DFT results

At the r²SCAN level, Ta3Nb4Co6 (space group R-3m) shows an energy above the convex hull of 43 meV atom⁻¹, an E_coh per atom of 6.11 eV/atom, a DOS at the Fermi level of 0.89 per eV per atom, a band-structure Sommerfeld coefficient γ_band of 27.3 mJ/(mol K²), a mass density of 11.31 g/cm³ and a formation energy with SOC of -0.118 eV/atom. According to r²SCAN, Pd3Pt4Ge (space group I4/mmm) has an energy above the convex hull of 61 meV atom⁻¹, an E_coh per atom of 5.02 eV/atom, a DOS at the Fermi level of 1.14 per eV per atom, a band-structure Sommerfeld coefficient γ_band of 21.52 mJ/(mol K²), a mass density of 16.21 g/cm³ and a formation energy with SOC of -0.149 eV/atom.